DFT results

r²SCAN run on Zr3RhPd2 in Cmmm finished: electrons per atom (filled shells, Zr 4d) = 2.9, band centre from the Fermi level (filled shells, Zr 4d) = -2.54 eV, electrons per atom (filled shells, Rh 4d) = 8.3, band centre from the Fermi level (filled shells, Rh 4d) = -3.31 eV, electrons per atom (filled shells, Pd 4d) = 9.2, band centre from the Fermi level (filled shells, Pd 4d) = -3.78 eV
r²SCAN run on Pb(OH)I in Pnma, #62 finished: electrons per atom (filled shells, Pb 6s) = 1.9, band centre from the valence band top (filled shells, Pb 6s) = -6.20 eV, electrons per atom (filled shells, Pb 6p) = 1.2, band centre from the valence band top (filled shells, Pb 6p) = -2.92 eV, electrons per atom (filled shells, O 2p) = 4.9, band centre from the valence band top (filled shells, O 2p) = -3.70 eV
r2SCAN+rVV10 run on C13H13NO4 in P-1, #2 finished: electrons per atom (filled shells, N 2p) = 3.0, band centre from the valence band top (filled shells, N 2p) = -6.70 eV
r²SCAN run on Sr3Ca12Ag in P4/mmm finished: electrons per atom (filled shells, Ag 4d) = 9.9, band centre from the Fermi level (filled shells, Ag 4d) = -4.38 eV
r²SCAN run on BaCeZn2Si2 in P-3m1 finished: electrons per atom (filled shells, Ba 5p) = 6.0, band centre from the Fermi level (filled shells, Ba 5p) = -13.87 eV, electrons per atom (filled shells, Ce 5d) = 2.4, band centre from the Fermi level (filled shells, Ce 5d) = -2.39 eV, electrons per atom (filled shells, Ce 4f) = 1.1, band centre from the Fermi level (filled shells, Ce 4f) = -0.39 eV
r²SCAN run on LaFeSn2 in P-1, #2 finished: electrons per atom (filled shells, Sn 5s) = 1.4, band centre from the Fermi level (filled shells, Sn 5s) = -7.76 eV, electrons per atom (filled shells, Sn 5p) = 2.9, band centre from the Fermi level (filled shells, Sn 5p) = -2.78 eV
r²SCAN run on LaPtGe in P-6m2, #187 finished: electrons per atom (filled shells, Ge 4s) = 1.4, band centre from the Fermi level (filled shells, Ge 4s) = -8.64 eV, electrons per atom (filled shells, Ge 4p) = 2.9, band centre from the Fermi level (filled shells, Ge 4p) = -2.65 eV
r2SCAN+U run on NiAlW2O8 in P1, #1 finished: electrons per atom (filled shells, Ni 3d) = 8.2, band centre from the valence band top (filled shells, Ni 3d) = -3.89 eV, electrons per atom (filled shells, Al 3p) = 0.6, band centre from the valence band top (filled shells, Al 3p) = -6.57 eV, electrons per atom (filled shells, W 5d) = 3.1, band centre from the valence band top (filled shells, W 5d) = -5.90 eV